| crystal | symmetry | method | result |
|---|---|---|---|
| triclinic C16H11IS | P1 | HSE06+D3 | cell volume (Z = 1) 343.3 Å³ |
| orthorhombic AgKO2 | Cmcm | DFT-HSE06 | conventional cell volume (Z = 4) 308.5 Å³ |
| rhombohedral Al3Cu2Ni8Ta2Zn5 | R-3m | DFT-r2SCAN | unit cell volume (hexagonal axes) 747.0 Å³; number of formula units Z 3 |
| orthorhombic O5SnW | Amm2 | DFT-PBEsol | unit cell volume 196.6 Å³; number of atoms in the cell 14; volume per atom 14.04 Å³ |